Calculated properties

Q: What does DFT-r2SCAN give for Ag5F (space group Cm)?
A: The unit cell volume (Z = 2) is 197.0 Å³.

Q: What does DFT (LDA) give for Au2TiF6 (space group P-31m, No. 162)?
A: The unit cell volume is 116.7 Å³, the number of formula units Z is 1 and the volume per atom is 12.97 Å³.

Q: What does PET-OMat-S (machine-learned potential) give for Sc3BN4 (space group P21/m, No. 11)?
A: The unit cell volume is 184.5 Å³ and the number of atoms in the cell is 16.

Task: estimate the DFT-PBEsol result for austenitic Ni2MnGa.
Answer: unit cell volume (16 atoms) 186.3 Å³

Task: estimate the DFT-r2SCAN result for CuPd5Se8 (space group C2/m, No. 12).
Answer: unit cell volume (Z = 2) 547.4 Å³ and volume per atom 19.55 Å³

Task: estimate the r2SCAN+D4 result for HgF2 (space group Fm-3m, No. 225).
Answer: unit cell volume (Z = 4) 169.6 Å³

Q: What does DFT-PBEsol give for CoAg2CuIn2 (space group P3m1, No. 156)?
A: The unit cell volume is 96.17 Å³, the number of formula units Z is 1 and the volume per atom is 16.03 Å³.

Q: What does r2SCAN+rVV10 give for MgRhBi (space group Pnma)?
A: The unit cell volume is 249.6 Å³, the number of formula units Z is 4 and the volume per atom is 20.80 Å³.